Computed values

[PBE+D3] NOCl₂ in #4: net moment per formula unit = 0.00 μB
[r2SCAN] CuHg₂BS₄ in #31: total magnetic moment = 0.00 μB per formula unit
[r2SCAN] NiGeSe in #29: magnetic moment per formula unit = 0.00 μB
[r2SCAN] Sr-Bi compound SrBi in #225 (remark: the magnetic order is undecided): total spin moment = 0.5 μB per formula unit